r2SCAN meta-GGA predicts that CrFeGe [P-62m, hexagonal] (remark: other calculations of this phase find no net moment) has a magnetic moment of 4.77 μB/formula unit.
r²SCAN+rVV10 predicts that LiCuO2 [Imm2] has a magnetic moment of 0.00 μB/formula unit.
r2SCAN meta-GGA predicts that Mg2N9Zr6 [C2, monoclinic] has a magnetic moment of 0.00 μB/formula unit.
HSE06 hybrid DFT gives K3Nb2O9Ta [P3m1, trigonal] a magnetic moment of 0.00 μB/formula unit.
r²SCAN+rVV10 gives SbTeCl [P3m1] a magnetic moment of 0.00 μB/formula unit.
r²SCAN+rVV10 predicts that CsAcTe2 [Fm-3m] has a magnetic moment of 0.00 μB/formula unit.
r²SCANh predicts that Sb2Zn [P21/c, monoclinic] has a magnetic moment of 0.00 μB/formula unit.
r2SCAN meta-GGA predicts that Mo3Ti4 [R-3, rhombohedral] has a magnetic moment of 0.00 μB/formula unit.
r2SCAN meta-GGA gives Fe3Mn [P4/mmm, tetragonal] (remark: other calculations of this phase find no net moment) a magnetic moment of 7.53 μB/formula unit.
r²SCAN+U gives AgFeO3 [Pnma, orthorhombic] a magnetic moment of 0.00 μB/formula unit.
r²SCAN+rVV10 gives CdO6V2 [Pbcn, orthorhombic] a magnetic moment of 0.00 μB/formula unit.
r²SCAN+U+rVV10 predicts that Cl4CrMg [C2/c, monoclinic] has a magnetic moment of 0.00 μB/formula unit.
r2SCAN meta-GGA predicts that CaCsO4Ta [P4/nmm, tetragonal] has a magnetic moment of 0.00 μB/formula unit.
r2SCAN meta-GGA gives Bi2KPd3 [P6/mmm, hexagonal] a magnetic moment of 0.00 μB/formula unit.
optB88-vdW+U predicts that Cr2AlGaS6 [Cm] (remark: another spin order may be lower) has a magnetic moment of 6.0 μB/formula unit.
PBEsol+SOC predicts that CoI6Pb2 [C2/m, monoclinic] (remark: another spin order may be lower) has a magnetic moment of 2.97 μB/formula unit.
r2SCAN meta-GGA predicts that Co3Mn5 [Im-3m, cubic] has a magnetic moment of 13.96 μB/formula unit.
r²SCAN+rVV10 gives Ac4Bi3Po [R-3m, rhombohedral] a magnetic moment of 0.00 μB/formula unit.
DFT (PBE) predicts that Ce2CrN3 [Immm, orthorhombic] has a magnetic moment of 0.00 μB/formula unit.
r2SCAN meta-GGA gives Al2Ir4Si2Sr [P4/mmm, tetragonal] a magnetic moment of 0.00 μB/formula unit.
r2SCAN meta-GGA gives CuMgCl3 [R-3c] a magnetic moment of 0.00 μB/formula unit.
r2SCAN meta-GGA gives HfMgZn2 [R3m, rhombohedral] (remark: the magnetic order is undecided) a magnetic moment of 0.82 μB/formula unit.
r²SCAN+rVV10 gives PtTiF7 [C2] a magnetic moment of 0.00 μB/formula unit.
r²SCAN+rVV10 predicts that Cs3HS2 [P21/c, monoclinic] has a magnetic moment of 0.00 μB/formula unit.
r2SCAN meta-GGA predicts that SrLaCuO4 [I4mm] has a magnetic moment of 0.00 μB/formula unit.
HSE06+D3 predicts that F3OV [Imm2, orthorhombic] has a magnetic moment of 0.00 μB/formula unit.
vdW-DF-cx gives Cl3La4P2 [P-3m1, trigonal] a magnetic moment of 0.00 μB/formula unit.
MS-B86bl predicts that CoMoRu3Ti3 [P4mm, tetragonal] (remark: another spin order may be lower) has a magnetic moment of 2.10 μB/formula unit.
MGGAC predicts that FeNi2 [P-3m1, trigonal] has a magnetic moment of 4.24 μB/formula unit.
r²SCAN+U predicts that CaCo4O5 [Pna21, orthorhombic] has a magnetic moment of 0.00 μB/formula unit.
r2SCAN meta-GGA predicts that N4Ni7Sr3 [Immm, orthorhombic] has a magnetic moment of 0.00 μB/formula unit.
rev-vdW-DF2 gives BiTe2Tl [R-3m, rhombohedral] a magnetic moment of 0.00 μB/formula unit.